{"formula": "Cr₄Rh₄Ir₅", "sg": "I4/m", "xc": "r2SCAN", "states at Fermi level with spin-orbit coupling [per eV per atom]": 0.73, "cohesive energy with spin-orbit coupling [eV/atom]": 5.34}
{"formula": "Y₄Pd₁₅Bi", "sg": "P4/mmm", "xc": "r2SCAN", "states at Fermi level with spin-orbit coupling [per eV per atom]": 0.24}
{"formula": "AcThTe₆", "sg": "Amm2", "xc": "r2SCAN+rVV10", "states at Fermi level with spin-orbit coupling [per eV per atom]": 0.20}
{"formula": "Y₂Pt₆Ge", "sg": "C2/m", "xc": "r2SCAN", "states at Fermi level with spin-orbit coupling [per eV per atom]": 0.36}
{"formula": "Ni₂GeTe", "sg": "Pmmn", "xc": "r2SCAN", "states at Fermi level with spin-orbit coupling [per eV per atom]": 0.48}
{"formula": "Sr₅Pt₂Au₂", "sg": "Cmce", "xc": "r2SCAN", "states at Fermi level with spin-orbit coupling [per eV per atom]": 0.49}
{"formula": "Na₄TlCu₃F₁₂", "sg": "Im3̄", "xc": "r2SCAN+U", "states at Fermi level with spin-orbit coupling [per eV per atom]": 0.76}
{"formula": "Ca3Au2Si4", "sg": "C2/m", "xc": "r2SCAN", "states at Fermi level with spin-orbit coupling [per eV per atom]": 0.36}
{"formula": "Li₄U₃TiS₈", "sg": "R3̄m", "xc": "r2SCAN", "states at Fermi level with spin-orbit coupling [per eV per atom]": 0.23}
{"formula": "TaNi₄Zn₃", "sg": "P4/mmm", "xc": "r2SCAN", "states at Fermi level with spin-orbit coupling [per eV per atom]": 0.51, "cohesive energy with spin-orbit coupling [eV/atom]": 4.01}
{"formula": "MgPtIn₂", "sg": "Cmcm", "xc": "r2SCAN", "states at Fermi level with spin-orbit coupling [per eV per atom]": 0.34}
{"formula": "Hf₂MnFe", "sg": "Fm3̄m", "xc": "r2SCAN", "states at Fermi level with spin-orbit coupling [per eV per atom]": 0.97, "cohesive energy with spin-orbit coupling [eV/atom]": 5.04}
{"formula": "PuAgCd", "sg": "P6̄m2", "xc": "r2SCAN", "states at Fermi level with spin-orbit coupling [per eV per atom]": 0.99}
{"formula": "Hf₄CS₅", "sg": "C2/m", "xc": "r2SCAN", "states at Fermi level with spin-orbit coupling [per eV per atom]": 0.30, "cohesive energy with spin-orbit coupling [eV/atom]": 6.27}
{"formula": "Y3SbAs2", "sg": "Immm", "xc": "r2SCAN+rVV10", "states at Fermi level with spin-orbit coupling [per eV per atom]": 0.10}
{"formula": "Y₃ZrPt₁₂", "sg": "P4/mmm", "xc": "r2SCAN", "states at Fermi level with spin-orbit coupling [per eV per atom]": 0.63, "cohesive energy with spin-orbit coupling [eV/atom]": 6.01}